tetragonal Co₃Ir (I4/mmm, tetragonal) was studied in r²SCAN, where its magnetisation equals 1.66 T and its spin polarisation at Fermi level equals -60 %.
trigonal CsTlPaBr₆ (P3̄1c, trigonal) was studied in r2SCAN+rVV10, where its magnetisation equals 0.032 T.
PuH2I3 (P-1) was studied in r2SCAN+rVV10, where its magnetisation equals 0.28 T.
monoclinic Ba₃AgGa (C2/m, monoclinic) was studied in r²SCAN, where its magnetisation equals 0.011 T and its spin polarisation at Fermi level equals 1 %.
Within r2SCAN+rVV10, orthorhombic EuInI₃ (Cmcm, orthorhombic) is found to have a magnetisation of 0.40 T.
Ca2Gd2NiMnO8 (Cm) was studied in r2SCAN+U, where its magnetisation equals 0.34 T.
Sr2NiTaO6 (Fm-3m) was studied in r2SCAN+U, where its magnetisation equals 0.096 T and its spin polarisation at Fermi level equals 100 %.
Within r²SCAN, orthorhombic V₅Fe₆Sn (Immm, orthorhombic) is found to have a magnetisation of 0.44 T and a spin polarisation at Fermi level of -14 %.
orthorhombic La₃NiSi₃ (Imm2, orthorhombic) was studied in r²SCAN, where its magnetisation equals 0.041 T and its spin polarisation at Fermi level equals 21 %.
orthorhombic La₅Si₂As₂ (Cmce, orthorhombic) was studied in r2SCAN+rVV10, where its magnetisation equals 0.053 T and its spin polarisation at Fermi level equals -4 %.
TiCrPt6 (P4/mmm) was studied in r²SCAN, where its magnetisation equals 0.32 T and its spin polarisation at Fermi level equals 36 %.
rhombohedral CeIrH₆ (R3̄m, rhombohedral) was studied in r²SCAN, where its magnetisation equals 0.16 T.